DFT results

1. B3 zinc oxide, under 6 GPa pressure: revPBE+D3(BJ) computed lowest direct band-gap energy E$_{dir}$ 0.846 eV; vs measured: ZnO (zinc blende, F-43m) at ambient pressure: band gap = 3.27 eV
2. Ruddlesden-Popper strontium orthotitanate, -0.5% strain applied along the [001] axis: r²SCAN computed lowest direct band-gap energy E$_{dir}$ 2.603 eV